[r2SCAN] Ba1 Co2 F6 (space group P-31m), uniaxially strained by +2.4% along [11-20]: computed energy gap = 1.86 eV